First-principles data

crystal & symmetry & method & result \\
\hline
orthorhombic barium rhodium silicide (Ba2Rh5Si4) & Fmmm & r2SCAN & unscreened plasma energy of free electrons 3.13 eV; least unscreened plasma energy over polarisations 2.02 eV; lowest plasmon 12.32 eV; sunlight absorbed by an opaque piece 48 %; daylight through a 10 nm film 38 %; width of hyperbolic range 0.00 eV \\
monoclinic intermetallic Ca5Ag2Sn5 & C2/m & r2SCAN & unscreened plasma energy of free electrons 3.54 eV; least unscreened plasma energy over polarisations 3.45 eV; lowest plasmon 12.01 eV; sunlight absorbed by an opaque piece 49 %; daylight through a 10 nm film 26 %; width of hyperbolic range 0.00 eV \\
tetragonal lanthanum molybdenum manganese silicide (LaMoMnSi2) & I-4m2 & r2SCAN & unscreened plasma energy of free electrons 1.75 eV; least unscreened plasma energy over polarisations 1.29 eV; lowest plasmon 15.73 eV; sunlight absorbed by an opaque piece 48 %; daylight through a 10 nm film 23 %; width of hyperbolic range 0.00 eV \\
CaPt2In & P63/mmc & r2SCAN & unscreened plasma energy of free electrons 5.01 eV; least unscreened plasma energy over polarisations 4.18 eV; lowest plasmon 11.35 eV; plasmonic quality −ε1/ε2 at 633 nm 0.41; sunlight absorbed by an opaque piece 35 %; daylight through a 10 nm film 34 % \\